Calculated properties

r2SCAN gives LaNb2Al4 (I4/mmm) (remark: metallic, and in good metals electrons carry most of the heat) a Wiedemann–Franz electronic thermal conductivity at 300 K of 10 W/(m K), a B/G of 1.85, a longitudinal elastic wave velocity (v_l) of 5.84 km/s, a transverse sound velocity of 3.27 km/s, a Debye sound velocity v_D of 3.64 km/s, a Debye temperature (Θ_D) of 404 K and a theoretical minimum κ_L of 0.95 W/(m K).
r2SCAN predicts that Sc5Si3 (P63/mcm) (calculated at 300 K) (remark: metallic, and in good metals electrons carry most of the heat; the lattice part leaves out scattering by electrons, so may be too high) has a Wiedemann–Franz electronic thermal conductivity at 300 K of 7.9 W/(m K), a κ_ph ∥ a of 7.3 W/(m K), a lattice thermal conductivity κ_l in the b direction of 7.3 W/(m K) and a lattice thermal conductivity along the c axis of 5.3 W/(m K).
r2SCAN gives SrAuAl6 (P4/mmm) (remark: metallic, and in good metals electrons carry most of the heat) a Wiedemann–Franz electronic thermal conductivity at 300 K of 49 W/(m K), a B/G of 1.72, a longitudinal elastic wave velocity (v_l) of 5.46 km/s, a transverse sound velocity of 3.12 km/s, a Debye sound velocity v_D of 3.47 km/s, a Debye temperature (Θ_D) of 378 K and a theoretical minimum κ_L of 0.87 W/(m K).
r2SCAN predicts that Y2RuZn (P4/mmm) (remark: metallic, and in good metals electrons carry most of the heat) has a Wiedemann–Franz electronic thermal conductivity at 300 K of 36 W/(m K), a B/G of 2.18, a longitudinal elastic wave velocity (v_l) of 4.44 km/s, a transverse sound velocity of 2.37 km/s, a Debye sound velocity v_D of 2.64 km/s, a Debye temperature (Θ_D) of 285 K and a theoretical minimum κ_L of 0.67 W/(m K).
r2SCAN gives YRuPO (P4/nmm) (remark: metallic, and in good metals electrons carry most of the heat) a Wiedemann–Franz electronic thermal conductivity at 300 K of 15 W/(m K), a B/G of 2.37, a longitudinal elastic wave velocity (v_l) of 5.54 km/s, a transverse sound velocity of 2.88 km/s, a Debye sound velocity v_D of 3.22 km/s, a Debye temperature (Θ_D) of 384 K and a theoretical minimum κ_L of 1.0 W/(m K).
When Ti2Rh (phase not stated) is measured, the Debye temperature is 478 K (calorimetric). r2SCAN predicts that Ti2Rh (I4/mmm) (remark: metallic, and in good metals electrons carry most of the heat) has a Wiedemann–Franz electronic thermal conductivity at 300 K of 75 W/(m K), a B/G of 1.92, a longitudinal elastic wave velocity (v_l) of 6.39 km/s, a transverse sound velocity of 3.54 km/s, a Debye sound velocity v_D of 3.95 km/s, a Debye temperature (Θ_D) of 474 K and a theoretical minimum κ_L of 1.2 W/(m K).
r2SCAN gives half-Heusler TiNiSb (remark: metallic, and in good metals electrons carry most of the heat) a Wiedemann–Franz electronic thermal conductivity at 300 K of 14 W/(m K), a B/G of 2.01, a longitudinal elastic wave velocity (v_l) of 5.47 km/s, a transverse sound velocity of 2.99 km/s, a Debye sound velocity v_D of 3.34 km/s, a Debye temperature (Θ_D) of 384 K and a theoretical minimum κ_L of 0.95 W/(m K).
r2SCAN predicts that RuRh7 (Fm-3m) (remark: metallic, and in good metals electrons carry most of the heat) has a Wiedemann–Franz electronic thermal conductivity at 300 K of 100 W/(m K), a B/G of 1.71, a longitudinal elastic wave velocity (v_l) of 6.44 km/s, a transverse sound velocity of 3.69 km/s, a Debye sound velocity v_D of 4.10 km/s, a Debye temperature (Θ_D) of 511 K and a theoretical minimum κ_L of 1.3 W/(m K).